Cu4Ba2SrCaBi4 (space group C2/m, #12) / SevenNet-0 (machine-learned potential) / formation energy from the elements: -0.55 eV per atom
HfAu2 (space group I4/mmm, #139) / revPBE+D3 / formation energy from the elements: -0.57 eV per atom